ZnIn<sub>2</sub>Ga<sub>2</sub>As<sub>4</sub>Te (space group P1) by r2SCAN+rVV10 => unit cell volume 257.8 Å³, number of formula units Z 1, volume per atom 25.78 Å³